Simulation summary

[r²SCAN] VFePd4 in P4/mmm: average V Bader charge = 1.08 e, average Fe Bader charge = 0.68 e, average Pd Bader charge = -0.44 e
[r²SCAN] orthorhombic Ca₂Cu₃In in Fmmm: average Ca Bader charge = 1.39 e, average Cu Bader charge = -0.70 e, average In Bader charge = -0.67 e